Mn4GeS8 in F222 by DFT-HSE06 => computed energy gap 1.02 eV
Cs2CrO4 in Pnma by revPBE => computed energy gap 3.10 eV
MnCoPd2 in C2/m, cell parameters taken from MnCoNi2 by DFT-PBEsol (remark: doubtful) => computed energy gap 0.00 eV
C4H10N3O5P in P-1 by DFT-HSE06 => computed energy gap 4.18 eV
C11H14N2O2 in C2/c by r2SCAN+rVV10 => computed energy gap 3.87 eV
SnPO3F in P2_1/c by DFT-HSE06 => computed energy gap 4.45 eV
BaVOF4 in Fdd2 by DFT-HSE06 => computed energy gap 4.16 eV
ZnGa2SiP4 in I-42m by B3LYP+SOC => computed energy gap 2.80 eV